First-principles data

With r²SCAN + SOC, we obtain for holes in Bi2O2Se (C2/c) (remark: The undoped crystal's own electrons and holes change the coefficient by 10 μV/K or more up to 10¹⁸ per cm³ at 900 K, and the second set's often at heavier doping and lower temperature too. Those values hang on the gap, and on giving electrons and holes the same relaxation time. r2SCAN usually makes a gap too narrow. HSE06 gives these bands a gap of 1.41 eV) an absolute Seebeck coefficient S(T = 600 K) at doping level N = 1e+18 cm⁻³ of 763 μV K⁻¹, an absolute Seebeck coefficient S(T = 600 K) at doping level N = 1e+19 cm⁻³ of 565 μV K⁻¹, an absolute Seebeck coefficient S(T = 600 K) at doping level N = 1e+20 cm⁻³ of 368 μV K⁻¹ and an absolute Seebeck coefficient S(T = 600 K) at doping level N = 1e+21 cm⁻³ of 180 μV K⁻¹.
With HSE06 + SOC, we obtain for electron transport in CaTiTeO6 (P-31c, no. 163) an absolute Seebeck coefficient S(T = 600 K) at doping level N = 1e+18 cm⁻³ of -654 μV K⁻¹, an absolute Seebeck coefficient S(T = 600 K) at doping level N = 1e+19 cm⁻³ of -456 μV K⁻¹, an absolute Seebeck coefficient S(T = 600 K) at doping level N = 1e+20 cm⁻³ of -261 μV K⁻¹ and an absolute Seebeck coefficient S(T = 600 K) at doping level N = 1e+21 cm⁻³ of -81 μV K⁻¹.
With r²SCAN + SOC, we obtain for holes in Ag5(AsO4)F2 (Amm2) (remark: The undoped crystal's own electrons and holes change the coefficient by 10 μV/K or more up to 10²⁰ per cm³ at 300 K, up to 10²⁰ at 600 K and up to 10²¹ at 900 K, and the second set's often at heavier doping and lower temperature too. Those values, of which some even have their sign reversed, hang on the gap, and on giving electrons and holes the same relaxation time. r2SCAN usually makes a gap too narrow. HSE06 gives these bands a gap of 1.15 eV) an absolute Seebeck coefficient S(T = 600 K) at doping level N = 1e+18 cm⁻³ of -68 μV K⁻¹, an absolute Seebeck coefficient S(T = 600 K) at doping level N = 1e+19 cm⁻³ of -56 μV K⁻¹, an absolute Seebeck coefficient S(T = 600 K) at doping level N = 1e+20 cm⁻³ of 81 μV K⁻¹ and an absolute Seebeck coefficient S(T = 600 K) at doping level N = 1e+21 cm⁻³ of 140 μV K⁻¹.
With r²SCAN + SOC, we obtain for electron transport in orthorhombic Ag2SO4 an absolute Seebeck coefficient S(T = 600 K) at doping level N = 1e+18 cm⁻³ of -488 μV K⁻¹, an absolute Seebeck coefficient S(T = 600 K) at doping level N = 1e+19 cm⁻³ of -293 μV K⁻¹ and an absolute Seebeck coefficient S(T = 600 K) at doping level N = 1e+20 cm⁻³ of -120 μV K⁻¹.
With HSE06 + SOC, we obtain for hole-type charge carriers in Na2SnGe2O6(OH)2 (P-1, no. 2) (remark: The holes are so heavy that they may hop rather than move in bands, which the calculation assumes) an absolute Seebeck coefficient S(T = 600 K) at doping level N = 1e+18 cm⁻³ of 784 μV K⁻¹, an absolute Seebeck coefficient S(T = 600 K) at doping level N = 1e+19 cm⁻³ of 586 μV K⁻¹, an absolute Seebeck coefficient S(T = 600 K) at doping level N = 1e+20 cm⁻³ of 387 μV K⁻¹ and an absolute Seebeck coefficient S(T = 600 K) at doping level N = 1e+21 cm⁻³ of 187 μV K⁻¹.
Calculations on electrons in HgZnSe2 (P-4m2) with HSE06 + SOC yield an absolute Seebeck coefficient S(T = 600 K) at doping level N = 1e+18 cm⁻³ of -264 μV K⁻¹ and an absolute Seebeck coefficient S(T = 600 K) at doping level N = 1e+19 cm⁻³ of -106 μV K⁻¹.
Calculations on holes in TiPtSi (F-43m) with HSE06 + SOC yield an absolute Seebeck coefficient S(T = 600 K) at doping level N = 1e+18 cm⁻³ of 714 μV K⁻¹, an absolute Seebeck coefficient S(T = 600 K) at doping level N = 1e+19 cm⁻³ of 516 μV K⁻¹, an absolute Seebeck coefficient S(T = 600 K) at doping level N = 1e+20 cm⁻³ of 320 μV K⁻¹ and an absolute Seebeck coefficient S(T = 600 K) at doping level N = 1e+21 cm⁻³ of 144 μV K⁻¹.
Calculations on electron transport in Dy3InC (Pm-3m, no. 221) with HSE06 yield an absolute Seebeck coefficient S(T = 600 K) at doping level N = 1e+18 cm⁻³ of -27 μV K⁻¹, an absolute Seebeck coefficient S(T = 600 K) at doping level N = 1e+19 cm⁻³ of -29 μV K⁻¹, an absolute Seebeck coefficient S(T = 600 K) at doping level N = 1e+20 cm⁻³ of -46 μV K⁻¹ and an absolute Seebeck coefficient S(T = 600 K) at doping level N = 1e+21 cm⁻³ of -55 μV K⁻¹.
With r²SCAN + SOC, we obtain for electrons in CdZn4Te4Se (Imm2) an absolute Seebeck coefficient S(T = 600 K) at doping level N = 1e+18 cm⁻³ of -308 μV K⁻¹, an absolute Seebeck coefficient S(T = 600 K) at doping level N = 1e+19 cm⁻³ of -135 μV K⁻¹ and an absolute Seebeck coefficient S(T = 600 K) at doping level N = 1e+20 cm⁻³ of -56 μV K⁻¹.
With HSE06 + SOC, we obtain for hole-type charge carriers in spinel Y2MgS4 an absolute Seebeck coefficient S(T = 600 K) at doping level N = 1e+18 cm⁻³ of 696 μV K⁻¹, an absolute Seebeck coefficient S(T = 600 K) at doping level N = 1e+19 cm⁻³ of 498 μV K⁻¹, an absolute Seebeck coefficient S(T = 600 K) at doping level N = 1e+20 cm⁻³ of 305 μV K⁻¹ and an absolute Seebeck coefficient S(T = 600 K) at doping level N = 1e+21 cm⁻³ of 140 μV K⁻¹.
Calculations on electron transport in half-Heusler TiRhBi with r²SCAN + SOC (remark: The undoped crystal's own electrons and holes change the coefficient by 10 μV/K or more up to 10¹⁸ per cm³ at 600 K and up to 10¹⁹ at 900 K, and the second set's often at heavier doping and lower temperature too. Those values, of which some even have their sign reversed, hang on the gap, and on giving electrons and holes the same relaxation time) yield an absolute Seebeck coefficient S(T = 600 K) at doping level N = 1e+18 cm⁻³ of -789 μV K⁻¹, an absolute Seebeck coefficient S(T = 600 K) at doping level N = 1e+19 cm⁻³ of -623 μV K⁻¹, an absolute Seebeck coefficient S(T = 600 K) at doping level N = 1e+20 cm⁻³ of -428 μV K⁻¹ and an absolute Seebeck coefficient S(T = 600 K) at doping level N = 1e+21 cm⁻³ of -245 μV K⁻¹.
Calculations on hole-type charge carriers in BaPb (Cmcm, no. 63) with r²SCAN + SOC (remark: The undoped crystal's own electrons and holes change the coefficient by 10 μV/K or more up to 10²¹ per cm³ at 300 K, up to 10²¹ at 600 K and up to 10²¹ at 900 K, and the second set's often at heavier doping and lower temperature too. Those values, of which some even have their sign reversed, hang on the overlap, and on giving electrons and holes the same relaxation time. r2SCAN can close a real gap. HSE06 gives these bands no gap) yield an absolute Seebeck coefficient S(T = 600 K) at doping level N = 1e+18 cm⁻³ of -15 μV K⁻¹, an absolute Seebeck coefficient S(T = 600 K) at doping level N = 1e+19 cm⁻³ of -15 μV K⁻¹, an absolute Seebeck coefficient S(T = 600 K) at doping level N = 1e+20 cm⁻³ of -14 μV K⁻¹ and an absolute Seebeck coefficient S(T = 600 K) at doping level N = 1e+21 cm⁻³ of -2 μV K⁻¹.
Calculations on holes in GeOSe (P21/c) with r²SCAN + SOC yield an absolute Seebeck coefficient S(T = 600 K) at doping level N = 1e+18 cm⁻³ of 733 μV K⁻¹, an absolute Seebeck coefficient S(T = 600 K) at doping level N = 1e+19 cm⁻³ of 534 μV K⁻¹, an absolute Seebeck coefficient S(T = 600 K) at doping level N = 1e+20 cm⁻³ of 337 μV K⁻¹ and an absolute Seebeck coefficient S(T = 600 K) at doping level N = 1e+21 cm⁻³ of 148 μV K⁻¹.
With HSE06 + SOC, we obtain for electron transport in KNaSO4 (P3m1, no. 156) an absolute Seebeck coefficient S(T = 600 K) at doping level N = 1e+18 cm⁻³ of -507 μV K⁻¹, an absolute Seebeck coefficient S(T = 600 K) at doping level N = 1e+19 cm⁻³ of -311 μV K⁻¹ and an absolute Seebeck coefficient S(T = 600 K) at doping level N = 1e+20 cm⁻³ of -134 μV K⁻¹.
With HSE06 + SOC, we obtain for hole-type charge carriers in Sr7W4O19 (C2/m, no. 12) (remark: The holes are so heavy that they may hop rather than move in bands, which the calculation assumes) an absolute Seebeck coefficient S(T = 600 K) at doping level N = 1e+18 cm⁻³ of 828 μV K⁻¹, an absolute Seebeck coefficient S(T = 600 K) at doping level N = 1e+19 cm⁻³ of 630 μV K⁻¹, an absolute Seebeck coefficient S(T = 600 K) at doping level N = 1e+20 cm⁻³ of 432 μV K⁻¹ and an absolute Seebeck coefficient S(T = 600 K) at doping level N = 1e+21 cm⁻³ of 234 μV K⁻¹.
Calculations on electron transport in Ca2NbN3 (C2/c, no. 15) with HSE06 + SOC yield an absolute Seebeck coefficient S(T = 600 K) at doping level N = 1e+18 cm⁻³ of -575 μV K⁻¹, an absolute Seebeck coefficient S(T = 600 K) at doping level N = 1e+19 cm⁻³ of -377 μV K⁻¹, an absolute Seebeck coefficient S(T = 600 K) at doping level N = 1e+20 cm⁻³ of -190 μV K⁻¹ and an absolute Seebeck coefficient S(T = 600 K) at doping level N = 1e+21 cm⁻³ of -62 μV K⁻¹.
With r²SCAN + SOC, we obtain for electron transport in YAl2N3 (Cmc21, no. 36) an absolute Seebeck coefficient S(T = 600 K) at doping level N = 1e+18 cm⁻³ of -537 μV K⁻¹, an absolute Seebeck coefficient S(T = 600 K) at doping level N = 1e+19 cm⁻³ of -340 μV K⁻¹, an absolute Seebeck coefficient S(T = 600 K) at doping level N = 1e+20 cm⁻³ of -158 μV K⁻¹ and an absolute Seebeck coefficient S(T = 600 K) at doping level N = 1e+21 cm⁻³ of -51 μV K⁻¹.
With r²SCAN + SOC, we obtain for electrons in Sr3MoO6 (C2/m) an absolute Seebeck coefficient S(T = 600 K) at doping level N = 1e+18 cm⁻³ of -678 μV K⁻¹, an absolute Seebeck coefficient S(T = 600 K) at doping level N = 1e+19 cm⁻³ of -481 μV K⁻¹, an absolute Seebeck coefficient S(T = 600 K) at doping level N = 1e+20 cm⁻³ of -292 μV K⁻¹ and an absolute Seebeck coefficient S(T = 600 K) at doping level N = 1e+21 cm⁻³ of -139 μV K⁻¹.
Calculations on electron transport in elpasolite-type (NH4)2NaInF6 with HSE06 + SOC yield an absolute Seebeck coefficient S(T = 600 K) at doping level N = 1e+18 cm⁻³ of -507 μV K⁻¹, an absolute Seebeck coefficient S(T = 600 K) at doping level N = 1e+19 cm⁻³ of -311 μV K⁻¹ and an absolute Seebeck coefficient S(T = 600 K) at doping level N = 1e+20 cm⁻³ of -134 μV K⁻¹.
With r²SCAN + SOC, we obtain for electrons in Sr6SnO8 (Fm-3m) an absolute Seebeck coefficient S(T = 600 K) at doping level N = 1e+18 cm⁻³ of -466 μV K⁻¹, an absolute Seebeck coefficient S(T = 600 K) at doping level N = 1e+19 cm⁻³ of -272 μV K⁻¹ and an absolute Seebeck coefficient S(T = 600 K) at doping level N = 1e+20 cm⁻³ of -106 μV K⁻¹.
Calculations on hole-type charge carriers in Mg2TaN3 (C2/m, no. 12) with HSE06 + SOC yield an absolute Seebeck coefficient S(T = 600 K) at doping level N = 1e+18 cm⁻³ of 632 μV K⁻¹, an absolute Seebeck coefficient S(T = 600 K) at doping level N = 1e+19 cm⁻³ of 436 μV K⁻¹, an absolute Seebeck coefficient S(T = 600 K) at doping level N = 1e+20 cm⁻³ of 259 μV K⁻¹ and an absolute Seebeck coefficient S(T = 600 K) at doping level N = 1e+21 cm⁻³ of 127 μV K⁻¹.
Calculations on holes in CsCl-type CsBr (Pm-3m) with r²SCAN + SOC yield an absolute Seebeck coefficient S(T = 600 K) at doping level N = 1e+18 cm⁻³ of 783 μV K⁻¹, an absolute Seebeck coefficient S(T = 600 K) at doping level N = 1e+19 cm⁻³ of 585 μV K⁻¹, an absolute Seebeck coefficient S(T = 600 K) at doping level N = 1e+20 cm⁻³ of 389 μV K⁻¹ and an absolute Seebeck coefficient S(T = 600 K) at doping level N = 1e+21 cm⁻³ of 214 μV K⁻¹.
Calculations on hole-type charge carriers in AgScS2 (P-3m1, no. 164) with r²SCAN + SOC (remark: The undoped crystal's own electrons and holes change the coefficient by 10 μV/K or more up to 10¹⁸ per cm³ at 900 K, and the second set's often at heavier doping and lower temperature too. Those values hang on the gap, and on giving electrons and holes the same relaxation time. r2SCAN usually makes a gap too narrow. HSE06 gives these bands a gap of 1.91 eV) yield an absolute Seebeck coefficient S(T = 600 K) at doping level N = 1e+18 cm⁻³ of 716 μV K⁻¹, an absolute Seebeck coefficient S(T = 600 K) at doping level N = 1e+19 cm⁻³ of 518 μV K⁻¹, an absolute Seebeck coefficient S(T = 600 K) at doping level N = 1e+20 cm⁻³ of 329 μV K⁻¹ and an absolute Seebeck coefficient S(T = 600 K) at doping level N = 1e+21 cm⁻³ of 157 μV K⁻¹.
With r²SCAN + SOC, we obtain for hole-type charge carriers in CuSi2P3 (Imm2, no. 44) (remark: The undoped crystal's own electrons and holes change the coefficient by 10 μV/K or more up to 10²⁰ per cm³ at 300 K, up to 10²⁰ at 600 K and up to 10²⁰ at 900 K, and the second set's often at heavier doping and lower temperature too. Those values, of which some even have their sign reversed, hang on the overlap, and on giving electrons and holes the same relaxation time. r2SCAN can close a real gap. HSE06 gives these bands a gap of 0.27 eV) an absolute Seebeck coefficient S(T = 600 K) at doping level N = 1e+18 cm⁻³ of -24 μV K⁻¹, an absolute Seebeck coefficient S(T = 600 K) at doping level N = 1e+19 cm⁻³ of -19 μV K⁻¹, an absolute Seebeck coefficient S(T = 600 K) at doping level N = 1e+20 cm⁻³ of 29 μV K⁻¹ and an absolute Seebeck coefficient S(T = 600 K) at doping level N = 1e+21 cm⁻³ of 41 μV K⁻¹.
With r²SCAN + SOC, we obtain for electron transport in C7H7MgNO6 (C2/c, no. 15) an absolute Seebeck coefficient S(T = 600 K) at doping level N = 1e+18 cm⁻³ of -761 μV K⁻¹, an absolute Seebeck coefficient S(T = 600 K) at doping level N = 1e+19 cm⁻³ of -562 μV K⁻¹, an absolute Seebeck coefficient S(T = 600 K) at doping level N = 1e+20 cm⁻³ of -365 μV K⁻¹ and an absolute Seebeck coefficient S(T = 600 K) at doping level N = 1e+21 cm⁻³ of -171 μV K⁻¹.
With HSE06 + SOC, we obtain for electrons in Sr2PtHfO6 (C2/m) an absolute Seebeck coefficient S(T = 600 K) at doping level N = 1e+18 cm⁻³ of -678 μV K⁻¹, an absolute Seebeck coefficient S(T = 600 K) at doping level N = 1e+19 cm⁻³ of -480 μV K⁻¹, an absolute Seebeck coefficient S(T = 600 K) at doping level N = 1e+20 cm⁻³ of -285 μV K⁻¹ and an absolute Seebeck coefficient S(T = 600 K) at doping level N = 1e+21 cm⁻³ of -112 μV K⁻¹.
Calculations on hole-type charge carriers in BiSbTe2S (R3m, no. 160) with HSE06 + SOC yield an absolute Seebeck coefficient S(T = 600 K) at doping level N = 1e+19 cm⁻³ of 222 μV K⁻¹, an absolute Seebeck coefficient S(T = 600 K) at doping level N = 1e+20 cm⁻³ of 183 μV K⁻¹ and an absolute Seebeck coefficient S(T = 600 K) at doping level N = 1e+21 cm⁻³ of 81 μV K⁻¹.
With r²SCAN + SOC, we obtain for hole-type charge carriers in Mg(AsF6)2 (P-1, no. 2) (remark: The holes are so heavy that they may hop rather than move in bands, which the calculation assumes) an absolute Seebeck coefficient S(T = 600 K) at doping level N = 1e+18 cm⁻³ of 920 μV K⁻¹, an absolute Seebeck coefficient S(T = 600 K) at doping level N = 1e+19 cm⁻³ of 721 μV K⁻¹, an absolute Seebeck coefficient S(T = 600 K) at doping level N = 1e+20 cm⁻³ of 523 μV K⁻¹ and an absolute Seebeck coefficient S(T = 600 K) at doping level N = 1e+21 cm⁻³ of 325 μV K⁻¹.
With HSE06 + SOC, we obtain for electron transport in WTe2 (P-6m2, no. 187) an absolute Seebeck coefficient S(T = 600 K) at doping level N = 1e+18 cm⁻³ of -661 μV K⁻¹, an absolute Seebeck coefficient S(T = 600 K) at doping level N = 1e+19 cm⁻³ of -464 μV K⁻¹, an absolute Seebeck coefficient S(T = 600 K) at doping level N = 1e+20 cm⁻³ of -273 μV K⁻¹ and an absolute Seebeck coefficient S(T = 600 K) at doping level N = 1e+21 cm⁻³ of -108 μV K⁻¹.
Calculations on electron transport in SrIn2P2 (R-3m, no. 166) with HSE06 + SOC yield an absolute Seebeck coefficient S(T = 600 K) at doping level N = 1e+18 cm⁻³ of -334 μV K⁻¹, an absolute Seebeck coefficient S(T = 600 K) at doping level N = 1e+19 cm⁻³ of -184 μV K⁻¹, an absolute Seebeck coefficient S(T = 600 K) at doping level N = 1e+20 cm⁻³ of -180 μV K⁻¹ and an absolute Seebeck coefficient S(T = 600 K) at doping level N = 1e+21 cm⁻³ of -99 μV K⁻¹.
Calculations on electron transport in AuTeI (P21/c, no. 14) with r²SCAN + SOC (remark: The undoped crystal's own electrons and holes change the coefficient by 10 μV/K or more up to 10¹⁹ per cm³ at 900 K, and the second set's often at heavier doping and lower temperature too. Those values hang on the gap, and on giving electrons and holes the same relaxation time. r2SCAN usually makes a gap too narrow. HSE06 gives these bands a gap of 1.15 eV) yield an absolute Seebeck coefficient S(T = 600 K) at doping level N = 1e+18 cm⁻³ of -697 μV K⁻¹, an absolute Seebeck coefficient S(T = 600 K) at doping level N = 1e+19 cm⁻³ of -505 μV K⁻¹, an absolute Seebeck coefficient S(T = 600 K) at doping level N = 1e+20 cm⁻³ of -308 μV K⁻¹ and an absolute Seebeck coefficient S(T = 600 K) at doping level N = 1e+21 cm⁻³ of -121 μV K⁻¹.
With r²SCAN + SOC, we obtain for electrons in MgGaAlSe4 (I-4) an absolute Seebeck coefficient S(T = 600 K) at doping level N = 1e+18 cm⁻³ of -481 μV K⁻¹, an absolute Seebeck coefficient S(T = 600 K) at doping level N = 1e+19 cm⁻³ of -297 μV K⁻¹, an absolute Seebeck coefficient S(T = 600 K) at doping level N = 1e+20 cm⁻³ of -174 μV K⁻¹ and an absolute Seebeck coefficient S(T = 600 K) at doping level N = 1e+21 cm⁻³ of -89 μV K⁻¹.